formula & symmetry & system & functional & remark & result \\
\hline
Pbcn Mo2C(101) on R-3m BaNiF6(11-20) & - & - & r2SCAN+rVV10 with HSE06 band edges & this method failed a lab check: a barrier's change between two metals on one substrate & n-type SBH 0.50 eV; p-type SBH 3.49 eV \\
FePd6Ag3 & P21/m & - & DFT-r2SCAN & - & μ_0M_s 0.35 T; spin polarisation at the Fermi level -38 % \\
Al$_3$Sc$_3$C & Fd$\bar{3}$m, cubic & - & DFT-r2SCAN & - & net magnetization 0.00 Bohr magnetons per atom \\
Ni$_2$LaMgP$_2$ & P$\bar{3}$m1, trigonal & (11$\bar{2}$0) surface plane, thickness t = 5.9 Å & r2SCAN+rVV10 & - & density of states within about 0.2 eV of the Fermi energy 0.504 states/eV per atom \\
Sc4C3 & I-43d & Zn on Sc's site, in the growth that favours it most & r2SCAN with HSE06 band edges & - & charge-state 0 formation energy (E$_F$ at the VB maximum) 1.95 eV; charge-state -1 formation energy (E$_F$ at the VB maximum) 1.95 eV \\
CuRhCa & Pnma, orthorhombic & (101) surface plane & RPBE & on (101), with the saddle 0.85 eV below the gas & RPBE activation energy for CO$_2$ dissociation from the gas phase 0.00 eV \\
Bi$_4$P$_6$Se$_{18}$ & P$\bar{1}$, triclinic & point defect $\mathrm{O_{Se}}$, 2i site, fractional coordinates 0.17, 0.78, 0.3, growth regime where this defect forms most readily & r2SCAN+rVV10 with HSE06 band edges & - & E$_{form}$ (E$_F$ at midgap) 0.49 eV \\
C22H24N2O6S & P1 & - & r2SCAN+rVV10 & - & stiffness matrix element C$_{45}$ -1.1 GPa; stiffness matrix element C$_{46}$ -1.8 GPa; stiffness matrix element C$_{56}$ -0.4 GPa \\